Calculated properties

Q: What does r2SCAN give for TaNbVN3 in Amm2?
A: The DOS within ~0.2 eV of E_F is 0.109 states/eV per atom.

Task: estimate the r2SCAN result for the (001) surface of Mg4Pt3Au in P4/mmm (ending in half a plane of Au over Mg).
Answer: scalar surface stress ½ Tr f (positive if tensile) 1.1 N/m

Task: estimate the PET-OMAD-S (machine-learned potential) result for InAl4SbAs4 in R3m (+1% biaxial strain in the (11-20) plane, other dimensions held).
Answer: lowest ω_opt(Γ) (< 0 if imaginary) 36.66 cm⁻¹

Q: What does r2SCAN give for TiTa2W in Fm-3m?
A: The magnetic moment is 0.00 μB per atom.

Task: estimate the r2SCAN result for Sn7Ga2O6 in C2/m.
Answer: ρ 6.449 g/cm³, ⟨d_NN⟩ 2.260 Å, a 19.02 Å, b 3.330 Å, cell parameter along the c axis 8.795 Å and angle between the a and c axes of the conventional cell 99.53 °

Q: What does HSE06 give for the monoclinic CaGa2O4 (100) surface (top layer O, then Ca, from the bulk band edges)?
A: The surface ionization potential is 7.80 eV.

Q: What does r2SCAN give for the TiFe4Sn (111) surface in F-43m (top layer half a layer of Sn, then Fe)?
A: The work function φ is 4.17 eV.

Q: What does r2SCAN with HSE06 band edges give for the a-HfO2/crystalline Pd3W interface, interfacial oxygen 7 nm⁻² (remark: a learned potential made the glass; doubtful)?
A: The hole Schottky barrier is 1.866 eV.